Ta8SeS [C2/m] by r2SCAN -> volume of the unit cell 2242 Å³, number of formula units Z 12
CaSb [P6_3/mmc] by BEEF-vdW -> volume of the unit cell 133.8 Å³, number of atoms in the cell 4, volume per atom 33.45 Å³
antimony sulfobromide [P3m1] by LDA -> volume of the unit cell 78.63 Å³, number of formula units Z 1
K2ThBr6 [P-31m] by PET-OMat-S+D3(BJ) (machine-learned potential) -> volume of the unit cell 354.5 Å³, number of atoms in the cell 9
ordered Sn0.5Ge0.25Si0.25 [R3m] by PBE -> volume of the unit cell (hexagonal axes, 12 atoms) 347.0 Å³, volume per atom 28.92 Å³
AlGa3P2As2 [R3m] by r2SCAN+rVV10 -> volume of the unit cell (hexagonal axes, 24 atoms) 512.3 Å³
ZnB2Se4 [I-42m] by r2SCAN+rVV10 -> volume of the unit cell 257.7 Å³, number of formula units Z 2
Sr2MgB2O6 [C2/m] by r2SCAN -> volume of the unit cell (Z = 2) 248.9 Å³